DFT results

According to SevenNet-0 (machine-learned potential), zinc-blende indium(III) nitride has a volume of the unit cell (8 atoms) of 129.5 Å³.
At the r²SCAN level, ScBO3 (P21) shows a unit-cell volume (10 atoms) of 92.80 Å³.
According to r²SCAN, half-Heusler YPdSb (F-43m) has a unit cell volume of 284.5 Å³ and a number of atoms in the cell of 12.
According to GGA-PBE, NiCuAl (I-4m2) has a unit-cell volume (Z = 2) of 86.47 Å³ and a volume per atom of 14.41 Å³.
At the r2SCAN0 level, CeSn₃ (Pm-3m) shows a unit cell volume (Z = 1) of 106.6 Å³ and a volume per atom of 26.65 Å³.
At the r2SCAN+rVV10 level, lead(II) metavanadate (PbV₂O₆) (C2/m) shows a volume of the unit cell of 230.8 Å³, a number of atoms in the cell of 18 and a volume per atom of 12.82 Å³.
At the HSE06 level, Cs₂ZnTe₂ (Ibam) shows a unit cell volume (20 atoms) of 875.0 Å³.
At the GGA-PBEsol level, TlBi₂ (Cmmm) shows a unit-cell volume of 183.5 Å³ and a number of atoms in the cell of 6.